Calculations on Ir3Rh2 (I4/mmm, #139) with PBEsol+DMFT yield a γ_el of 14.405 mJ/(mol K²).
With r²SCAN, we obtain for Er3Cu3Sb4 (I-43d) a S_vib(50 K) of 53 J/(mol K), a S_vib(100 K) of 156 J/(mol K), a S_vib(200 K) of 304 J/(mol K), a S_vib(298 K) of 399 J/(mol K), a S_vib(600 K) of 570 J/(mol K) and a S_vib(1000 K) of 697 J/(mol K).
Calculations on Rb3MgH5 (I4/mcm, #140) with r²SCAN yield a S_vib(50 K) of 45.9 J/(mol K), a S_vib(100 K) of 102.6 J/(mol K), a S_vib(200 K) of 180.0 J/(mol K), a S_vib(298 K) of 237.6 J/(mol K), a S_vib(600 K) of 360.9 J/(mol K) and a S_vib(1000 K) of 465.3 J/(mol K).
With PBEsol+DMFT, we obtain for Co2InAg3Cu4 (Amm2, #38) a γ_el of 96.14 mJ/(mol K²).
With r²SCAN, we obtain for Zr2TiNiIr2Al3 (Amm2, #38) a formation energy relative to the convex hull of 54 meV atom⁻¹, a cohesive energy per atom of 5.94 eV atom⁻¹, a density of states at the Fermi energy of 0.31 per eV per atom, a bare linear specific-heat coefficient γ_b of 6.57 mJ/(mol K²), a theoretical density of 8.63 g cm⁻³ and a DFT+SOC formation energy of -0.860 eV atom⁻¹.
With r²SCAN+rVV10, we obtain for CaNi4Bi12 (Im-3, #204) a formation energy relative to the convex hull of 17 meV atom⁻¹, a cohesive energy per atom of 3.18 eV atom⁻¹, a density of states at the Fermi energy of 0.51 per eV per atom, a bare linear specific-heat coefficient γ_b of 20.6 mJ/(mol K²), a theoretical density of 10.42 g cm⁻³ and a DFT+SOC formation energy of -0.056 eV atom⁻¹.
Calculations on YPd2Ga (Fm-3m) with PBEsol+DMFT yield a γ_el of 4.788 mJ/(mol K²).
Calculations on Sc5Mg4Pd2 (Pbam, #55) with r²SCAN yield a formation energy relative to the convex hull of 0.0 meV atom⁻¹, a cohesive energy per atom of 3.59 eV atom⁻¹, a density of states at the Fermi energy of 0.90 per eV per atom, a bare linear specific-heat coefficient γ_b of 23.2 mJ/(mol K²) and a theoretical density of 3.77 g cm⁻³.
With r²SCAN, we obtain for Fe2Ni8Sn (C2/m) a formation energy relative to the convex hull of 78 meV atom⁻¹, a cohesive energy per atom of 4.59 eV atom⁻¹, a density of states at the Fermi energy of 0.71 per eV per atom, a bare linear specific-heat coefficient γ_b of 18.4 mJ/(mol K²), a theoretical density of 9.13 g cm⁻³ and a DFT+SOC formation energy of -0.065 eV atom⁻¹.
Calculations on Pt-alloyed NiAl (Pt site fraction 2/10 on the Ni sublattice) with r²SCAN yield a relative formation volume ΔV_f/V_elements of -10.0 %, a heat of formation of -0.738 eV/atom and an E_hull (compound itself excluded from the hull) of 0.025 eV/atom.
With r²SCAN, we obtain for Na2MnCrSe4 (P2/m, #10) a formation energy relative to the convex hull of 3 meV atom⁻¹, a cohesive energy per atom of 3.43 eV atom⁻¹, a density of states at the Fermi energy of 0.24 per eV per atom, a bare linear specific-heat coefficient γ_b of 4.48 mJ/(mol K²) and a theoretical density of 4.62 g cm⁻³.
Calculations on HfAlC2 (P4/mmm) with PET-OMAD-S (machine-learned potential) yield a 298.15 K entropy of 77.92 J/(mol K).
Calculations on CuScOSe (P4/nmm, #129) with r²SCAN yield a C_V,m at 50 K of 26.4 J/(mol K), a C_V,m at 100 K of 52.8 J/(mol K), a C_V,m at 200 K of 77.2 J/(mol K), a C_V,m at 298 K of 87.2 J/(mol K), a C_V,m at 600 K of 96.0 J/(mol K) and a C_V,m at 1000 K of 98.4 J/(mol K).
With r²SCAN+rVV10, we obtain for CdInPSe (R3m, #160) a S_vib(50 K) of 26.0 J/(mol K), a S_vib(100 K) of 60.8 J/(mol K), a S_vib(200 K) of 113.6 J/(mol K), a S_vib(298 K) of 149.6 J/(mol K), a S_vib(600 K) of 216.8 J/(mol K) and a S_vib(1000 K) of 267.2 J/(mol K).
Calculations on Pt2SnBi3 (Pm, #6) with r²SCAN+rVV10 yield a formation energy relative to the convex hull of 21 meV atom⁻¹, a cohesive energy per atom of 4.21 eV atom⁻¹, a density of states at the Fermi energy of 0.28 per eV per atom, a bare linear specific-heat coefficient γ_b of 3.96 mJ/(mol K²), a theoretical density of 12.32 g cm⁻³ and a DFT+SOC formation energy of -0.263 eV atom⁻¹.
With r²SCAN, we obtain for BaPtSi2 (R-3m) a formation energy relative to the convex hull of 39 meV atom⁻¹, a cohesive energy per atom of 5.04 eV atom⁻¹, a density of states at the Fermi energy of 0.32 per eV per atom, a bare linear specific-heat coefficient γ_b of 3.04 mJ/(mol K²), a theoretical density of 7.21 g cm⁻³ and a DFT+SOC formation energy of -0.774 eV atom⁻¹.
With r²SCAN, we obtain for pyrochlore thulium stannate (Tm2Sn2O7) a C_V,m at 50 K of 38 J/(mol K), a C_V,m at 100 K of 94 J/(mol K), a C_V,m at 200 K of 170 J/(mol K), a C_V,m at 298 K of 212 J/(mol K), a C_V,m at 600 K of 255 J/(mol K) and a C_V,m at 1000 K of 267 J/(mol K).
With PBEsol+DMFT, we obtain for gamma titanium aluminide (TiAl) a γ_el of 8.554 mJ/(mol K²).
Calculations on Sr5Cd2Sb5F (Cmcm) with r²SCAN+rVV10 yield a formation energy relative to the convex hull of 0.0 meV atom⁻¹, a cohesive energy per atom of 3.50 eV atom⁻¹, a density of states at the Fermi energy of 0.06 per eV per atom, a bare linear specific-heat coefficient γ_b of 1.9 mJ/(mol K²), a theoretical density of 5.51 g cm⁻³ and a DFT+SOC formation energy of -1.404 eV atom⁻¹.
Calculations on CrCoAlB2 (Amm2, #38) with r²SCAN yield a formation energy relative to the convex hull of 111 meV atom⁻¹, a cohesive energy per atom of 5.15 eV atom⁻¹, a density of states at the Fermi energy of 0.23 per eV per atom, a bare linear specific-heat coefficient γ_b of 2.70 mJ/(mol K²) and a theoretical density of 5.72 g cm⁻³.
Calculations on Fe4Ni3PtSi16 (P4/mmm, #123) with r²SCAN, quasi-harmonic to first order, at constant pressure, with the electrons' part, if any yield a r2SCAN-calculated heat capacity Cp at 300 K of 526 J/(mol K).
With r²SCAN, we obtain for HfFe2Pd8 (C2/m, #12) a formation energy relative to the convex hull of 49 meV atom⁻¹, a cohesive energy per atom of 4.79 eV atom⁻¹, a density of states at the Fermi energy of 0.55 per eV per atom, a bare linear specific-heat coefficient γ_b of 14.2 mJ/(mol K²), a theoretical density of 11.53 g cm⁻³ and a DFT+SOC formation energy of -0.376 eV atom⁻¹.
Calculations on Th6PSe3S2 (C2/m, #12) with r²SCAN+rVV10 yield a formation energy relative to the convex hull of 0.0 meV atom⁻¹, a cohesive energy per atom of 6.54 eV atom⁻¹, a density of states at the Fermi energy of 0.59 per eV per atom, a bare linear specific-heat coefficient γ_b of 16.8 mJ/(mol K²), a theoretical density of 9.58 g cm⁻³ and a DFT+SOC formation energy of -1.865 eV atom⁻¹.
With PBEsol+DMFT, we obtain for Ni2Cu (P-3m1) (-1.5% biaxial strain in the (0001) plane) a γ_el of 37.11 mJ/(mol K²).
Calculations on Ca4IrO6 (R-3c) with r²SCAN yield a S_vib(50 K) of 11 J/(mol K), a S_vib(100 K) of 52 J/(mol K), a S_vib(200 K) of 148 J/(mol K), a S_vib(298 K) of 231 J/(mol K), a S_vib(600 K) of 403 J/(mol K) and a S_vib(1000 K) of 538 J/(mol K).
Calculations on Sc2Co12B7 (P-6, #174) with r²SCAN yield a formation energy relative to the convex hull of 84 meV atom⁻¹, a cohesive energy per atom of 5.41 eV atom⁻¹, a density of states at the Fermi energy of 0.70 per eV per atom, a bare linear specific-heat coefficient γ_b of 34.6 mJ/(mol K²) and a theoretical density of 7.37 g cm⁻³.
With r²SCAN, we obtain for Pd12InBi3 (P4/mmm) a formation energy relative to the convex hull of 11 meV atom⁻¹, a cohesive energy per atom of 3.96 eV atom⁻¹, a density of states at the Fermi energy of 0.48 per eV per atom, a bare linear specific-heat coefficient γ_b of 18.1 mJ/(mol K²), a theoretical density of 12.39 g cm⁻³ and a DFT+SOC formation energy of -0.262 eV atom⁻¹.
Calculations on Zn2InCr3S8 (R-3m, #166) with r²SCAN yield a C_V,m at 50 K of 56 J/(mol K), a C_V,m at 100 K of 157 J/(mol K), a C_V,m at 200 K of 272 J/(mol K), a C_V,m at 298 K of 311 J/(mol K), a C_V,m at 600 K of 339 J/(mol K) and a C_V,m at 1000 K of 346 J/(mol K).
Calculations on La2MnVO6 (P21/c) with r²SCAN+U yield a S_vib(50 K) of 17 J/(mol K), a S_vib(100 K) of 60 J/(mol K), a S_vib(200 K) of 152 J/(mol K), a S_vib(298 K) of 228 J/(mol K), a S_vib(600 K) of 385 J/(mol K) and a S_vib(1000 K) of 508 J/(mol K).
With r²SCAN, we obtain for AgGa9Al2 (C2/m, #12) a formation energy relative to the convex hull of 120 meV atom⁻¹, a cohesive energy per atom of 2.85 eV atom⁻¹, a density of states at the Fermi energy of 0.34 per eV per atom, a bare linear specific-heat coefficient γ_b of 9.5 mJ/(mol K²) and a theoretical density of 6.08 g cm⁻³.
With r²SCAN, we obtain for AgCo2Te4 (Fd-3m, #227) a formation energy relative to the convex hull of 10 meV atom⁻¹, a cohesive energy per atom of 3.19 eV atom⁻¹, a density of states at the Fermi energy of 0.35 per eV per atom, a bare linear specific-heat coefficient γ_b of 5.74 mJ/(mol K²), a theoretical density of 7.42 g cm⁻³ and a DFT+SOC formation energy of -0.136 eV atom⁻¹.
As measured, Cu4Al3 (ζ) has a density of 5.6 g/cm³. With r²SCAN, we obtain for Cu4Al3 (R-3, #148) a formation energy relative to the convex hull of 24 meV atom⁻¹, a cohesive energy per atom of 3.98 eV atom⁻¹, a density of states at the Fermi energy of 0.15 per eV per atom, a bare linear specific-heat coefficient γ_b of 2.45 mJ/(mol K²) and a theoretical density of 6.30 g cm⁻³.